Simulation summary

With DFT-r2SCAN, we obtain for a (01-12) slab of C2HfLu (R-3m) (slab: large) a DFT-r2SCAN adsorption energy of atomic hydrogen of -1.36 eV, a DFT-r2SCAN adsorption energy of atomic chlorine of -3.44 eV and a r²SCAN adsorption energy difference ΔE_H* − ΔE_Cl* of 2.09 eV.